{"formula": "TiMgCs3Br9", "sg": "P6322, no. 182", "xc": "r2SCAN with independent particles and HSE06's gap, at 589 nm", "birefringence at 589 nm (if below the direct band gap)": 0.022, "refractive index at 589 nm (for photon energies below the direct gap)": 2.01}
{"formula": "LiAlTe2", "sg": "I-42d", "xc": "r2SCAN with independent particles and HSE06's gap, at 589 nm", "birefringence at 589 nm (if below the direct band gap)": 0.025, "refractive index at 589 nm (for photon energies below the direct gap)": 2.56}